Y-Pt-Au-Zn compound YPtAuZn in R3m, #160 by r²SCAN => unscreened plasma energy of free electrons 5.96 eV, least unscreened plasma energy over polarisations 4.26 eV, lowest plasmon 12.30 eV, plasmonic quality −ε1/ε2 at 633 nm 0.78, sunlight absorbed by an opaque piece 34 %, daylight through a 10 nm film 38 %
Hg4CdF12 in I4/mmm by r²SCAN => wavelength (dip in reflectance) 650 nm, reflectance (dip in reflectance) 4 %
Mn6AlSi in P4/mmm by r²SCAN => elastic constant (C11) 205 GPa, elastic constant (C12) 101 GPa, elastic constant (C13) 85.2 GPa, elastic constant (C33) 184 GPa, elastic constant (C44) 115 GPa, elastic constant (C66) 133 GPa
ZrTiCS in P-3m1, #164 by r²SCAN => states at the Fermi level per eV per atom of its element (Zr 4d) 0.23, states at the Fermi level per eV per atom of its element (Ti 3d) 0.44, states at the Fermi level per eV per atom of its element (C 2p) 0.025, states at the Fermi level per eV per atom of its element (S 3p) 0.030